Calculated properties

PBEsol on HSE06 bands with spin–orbit coupling run on AlBAs2 (P-4m2) (remark: doubtful) finished: mobility of holes in the c direction at room temperature = 758.5 cm² V⁻¹ s⁻¹, mean hole mobility transverse to the applied stress at room temperature = 816.4 cm² V⁻¹ s⁻¹
PBEsol on HSE06 bands with spin–orbit coupling run on wurtzite boron monophosphide finished: mobility of holes in the c direction at room temperature = 1641 cm² V⁻¹ s⁻¹; vs measured: BP (sphalerite, low-temperature, F-43m): hole mobility 70 cm²/(V s) (298 K)
PBEsol on HSE06 bands with spin–orbit coupling run on rhombohedral tetraaluminium tricarbide, at 12 GPa (remark: doubtful) finished: mobility of holes in the c direction at room temperature = 10.04 cm² V⁻¹ s⁻¹